r2SCAN run on V8CN2 (C2/m) finished: bulk elastic modulus = 246 GPa
r2SCAN run on Sr₂ZnO₃ (C2/c) finished: bulk elastic modulus = 91 GPa
PET-OMAD-S (machine-learned potential) run on Ta₅In₂C₃ (R3̄m) finished: bulk elastic modulus = 185 GPa
r2SCAN run on CaFe4B4 (P42/n) finished: bulk elastic modulus = 157 GPa
MACE-MPA-0+D3(BJ) (machine-learned potential) run on Pb₄Zn₂N₂AsP (Pm) (remark: doubtful: it relaxed to a cell whose proportions differ from the given one's by over 8%) finished: bulk elastic modulus = 29 GPa
PET-OMat-S (machine-learned potential) run on CaCoSb₂ (P4/nmm) finished: bulk elastic modulus = 51 GPa
r2SCAN+rVV10 run on ScTe₄ (P4/mcc) finished: bulk elastic modulus = 30 GPa
r2SCAN+rVV10 run on C₇H₅ClN₂O₂ (P1̄) finished: bulk elastic modulus = 12 GPa
r2SCAN run on Mg₂ZnSe₂S (Cmc2₁) finished: bulk elastic modulus = 58 GPa
r2SCAN run on La₂ScNiIr₂Sn₃ (Amm2) finished: bulk elastic modulus = 104 GPa
r2SCAN+U run on beta-NaMnO₂ finished: bulk elastic modulus = 104 GPa
r2SCAN run on Rb2GeS3 (C2/m) finished: bulk elastic modulus = 18 GPa
r2SCAN run on Sc₅AuIn₄ (P4/mmm) finished: bulk elastic modulus = 75 GPa
r2SCAN run on SrYMgTaO₆ (P1̄) finished: bulk elastic modulus = 157 GPa
r2SCAN+rVV10 run on Cs₂TeO₃ (P321) finished: bulk elastic modulus = 24 GPa
r2SCAN run on Ta₂W₅ (C2/m) finished: bulk elastic modulus = 285 GPa